Compound  Symmetry  Method  Result
La(SO4)Br  R3m, no. 160  r2SCAN+D3  unit-cell volume (hexagonal axes) 361.0 Å³; number of formula units Z 3
CuAl3  P6_3/mmc, no. 194  PET-MAD-S 1.6 (machine-learned potential)  cell volume 122.8 Å³; number of atoms in the cell 8
KAl(SO4)2  P-3m1, no. 164  r2SCAN  volume of the conventional unit cell 162.7 Å³; number of atoms in the cell 12
Sr10O(AsO4)6  P-6, no. 174  HSE06  conventional cell volume (41 atoms) 659.7 Å³; volume per atom 16.09 Å³
Sr2MnZnSb2F2  P-4m2, no. 115  r2SCAN  conventional cell volume 175.4 Å³; number of atoms in the cell 8
Ga2Al3As5  R3m, no. 160  LDA  unit cell volume (hexagonal axes, 30 atoms) 670.0 Å³
BaCaTi2O6  P4/mmm  PET-OMat-S (machine-learned potential)  volume of the conventional unit cell 124.3 Å³; number of formula units Z 1
K6Ta4O13  P4/mmm, no. 123  HSE06  unit cell volume 333.3 Å³; number of atoms in the cell 23
TlSe-type InGaSe2  -  r2SCAN  volume of the unit cell 417.4 Å³; number of formula units Z 4
K2InBiI6  R3, no. 146  PBEsol  unit cell volume (hexagonal axes) 1357 Å³; number of atoms in the cell 30; volume per atom 45.24 Å³
ReOs7  P-6m2, no. 187  PET-OMAD-S (machine-learned potential)  volume of the unit cell (Z = 1) 111.6 Å³
Ga3AlP2Sb2  P3m1, no. 156  PBEsol  unit cell volume (8 atoms) 193.5 Å³
HfZr5C6  C2/m, no. 12  PET-OMAD-S (machine-learned potential)  unit cell volume (Z = 2) 303.4 Å³
Ca3HgN  Cmcm, no. 63  r2SCAN  volume of the unit cell (Z = 4) 475.8 Å³; volume per atom 23.79 Å³
monoclinic InTaO4  -  PBEsol  conventional cell volume 144.8 Å³; number of atoms in the cell 12
CaNb6Ga  P4/nmm, no. 129  r2SCAN  cell volume V 314.1 Å³; number of atoms in the cell 16
B2 ZrRu  Pm-3m, no. 221  PBEsol  unit cell volume (2 atoms) 33.77 Å³
MgAl  Cmcm, no. 63  LDA  volume of the unit cell 150.1 Å³; number of atoms in the cell 8
hexagonal close-packed Li  -  PW91  volume of the conventional unit cell 40.77 Å³; number of atoms in the cell 2; volume per atom 20.38 Å³
WTi2Al  P4_2/mmc, no. 131  r2SCAN  cell volume 127.6 Å³; number of formula units Z 2
Mg2SSe  P-4m2, no. 115  LDA  unit-cell volume 95.77 Å³; number of atoms in the cell 4; volume per atom 23.94 Å³
MoGa12  Im-3  AM05  unit cell volume 426.3 Å³; number of formula units Z 2; volume per atom 16.39 Å³
CaCdSe2  Pmn21  r2SCAN  unit-cell volume 665.5 Å³; number of atoms in the cell 24
WMoC  P31m, no. 157  r2SCAN  unit cell volume 112.0 Å³; number of atoms in the cell 9; volume per atom 12.45 Å³
tetragonal TiBe12  -  B3LYP  unit-cell volume (26 atoms) 220.7 Å³
Y4SnC2S  P-6m2  r2SCAN  cell volume V 167.4 Å³; number of formula units Z 1; volume per atom 20.92 Å³
epsilon-Ag3Sn  Pmmn  r2SCAN  conventional cell volume 150.8 Å³; number of formula units Z 2
C14H20Cl2N2Na2O7S2  C2, no. 5  r2SCAN+rVV10  unit-cell volume 982.9 Å³; number of formula units Z 2
RbMg2AsSe  I-4m2, no. 119  PBEsol  volume of the conventional unit cell (10 atoms) 317.9 Å³
NaCaBiBr6  P-31c, no. 163  r2SCAN+rVV10  cell volume (Z = 2) 585.0 Å³
MoO3  P4/nmm  r2SCAN+rVV10  volume of the unit cell (Z = 2) 112.2 Å³; volume per atom 14.03 Å³
InGaSSe  P3m1, no. 156  r2SCAN+D3(BJ)  unit cell volume 101.2 Å³; number of atoms in the cell 4